First-principles data

Formula; Symmetry; System; Method; Remark; Result
nickeline (NiAs); P6_3/mmc, No. 194; +3% (10-10) biaxial strain; LDA; -; "density of states within about 0.2 eV of the Fermi energy 0.561 states/eV per atom; average electron speed at the Fermi level 5.466 10⁵ m/s; energy relative to the unstrained structure 13.88 meV atom⁻¹; avg. in-plane stress (+ = tension) 5.640 GPa"
LaAu2Zn2; I4/mmm, No. 139; -; PBEsol; -; density of states within about 0.4 eV of the Fermi energy 0.538 states/eV per atom
PuBr4; C2/c, No. 15; -; r2SCAN+rVV10 shifted to the HSE06 gap; -; "calculated E_onset − E_g 0.08 eV; lowest photon energy with direct absorption coefficient α_dir ≥ 10 μm⁻¹ 1.89 eV; absorption coefficient at 589 nm from direct transitions 7.5 per μm; ideal solar cell efficiency for a 0.5 μm thick absorber with direct absorption only 29.0 %"
BaPb3Te4; Cmmm, No. 65; -; PBEsol; -; volume 35.6 A^3/atom
ScAg6Zn8; R-3, No. 148; -; r2SCAN; -; "perceptual lightness L* 88; a* (CIELAB colour) 1; CIELAB b* (+ yellow, − blue) 1; colour coordinate C* (CIELAB) 1"
spinel CoRh2O4; -; V_O^{0} defect, O-rich limit; r2SCAN+U; -; Δμ_tot 0.0 Bohr magnetons
AgSn2GeTe4; P2/m, No. 10; -; r2SCAN+rVV10; -; "perceptual lightness L* 82; a* (CIELAB colour) 2; CIELAB b* (+ yellow, − blue) -3; colour coordinate C* (CIELAB) 3"
I-42d CuInSe2(110) on F-43m CuI(110); -; -; r2SCAN+rVV10 with dielectric-dependent hybrid r2SCAN band edges; not checked against measurements; "valence band offset ΔE_v (positive if lower in the substrate) 0.20 eV; conduction band offset ΔE_c (positive if lower in the substrate) -1.97 eV"
PtCu3; Pm-3m, No. 221; Si_Pt defect, 1 of 8 replaced; PET-OMat-S (machine-learned potential); -; substitution energy 0.26 eV
SrNi2Zn2; I4/mmm, No. 139; -; r2SCAN; -; "Bader partial charge averaged over Sr sites 1.34 e; Bader partial charge averaged over Ni sites -0.63 e; Bader partial charge averaged over Zn sites -0.04 e"
Y2Pt8As; Amm2, No. 38; -; r2SCAN; -; "ε″ (interband, 0.5 eV) 80; ε″ (interband, 0.75 eV) 55; ε″ (interband, 1 eV) 50; ε″ (interband, 1.25 eV) 43; ε″ (interband, 1.5 eV) 32; ε″ (interband, 2 eV) 21"
Mg9ZnIn2; P4/mmm, No. 123; -; r2SCAN; -; "ε″ (interband, 0.5 eV) 106; ε″ (interband, 0.75 eV) 35; ε″ (interband, 1 eV) 51; ε″ (interband, 1.25 eV) 63; ε″ (interband, 1.5 eV) 28; ε″ (interband, 2 eV) 11"
ZrTi2Ru3; P4/mmm; -; r2SCAN; -; E_f -0.77 eV/atom
MgCu4Sn; F-43m; -; r2SCAN, for the best-conducting or the mean polarisation; -; interband onset energy (interband ε₂ = 1, best-conducting or average polarisation) 0.61 eV
Os6AlSi; P4/mmm, No. 123; cell parameters taken from Ni6AlSi; HSE06; without LO-TO splitting; highest-frequency Γ mode without LO–TO splitting 475 cm^-1
Mg2ZnP2; P3m1, No. 156; Eu_Zn defect, Δμ at the growth limit of lowest defect ΔH_f; r2SCAN with HSE06 band edges; -; "formation energy in the +2 charge state with the Fermi level at the valence band maximum 2.43 eV; formation energy in the +1 charge state with the Fermi level at the valence band maximum 1.73 eV; formation energy in the 0 charge state with the Fermi level at the valence band maximum 2.24 eV; formation energy in the -1 charge state with the Fermi level at the valence band maximum 3.89 eV"